DFT results

r²SCAN+rVV10 gives Bi2 Ca1 La2 in P4/mbm a lanthanum 5d occupation number per atom of 2.2, a La 5d-band center vs. EF (occupied states) of -1.92 eV, a lanthanum 4f occupation number per atom of 0.2, a La 4f-band center vs. EF (occupied states) of -1.53 eV, a bismuth 6s occupation number per atom of 1.6 and a Bi 6s-band center vs. EF (occupied states) of -10.83 eV.

r²SCAN+rVV10 gives C20H30Cl2MnN8O4 in P-1 a nitrogen 2p occupation number per atom of 2.9, a N 2p-band center vs. VBM (occupied states) of -7.00 eV, a hydrogen 1s occupation number per atom of 0.6, a H 1s-band center vs. VBM (occupied states) of -6.38 eV, a chlorine 3p occupation number per atom of 5.7 and a Cl 3p-band center vs. VBM (occupied states) of -2.73 eV.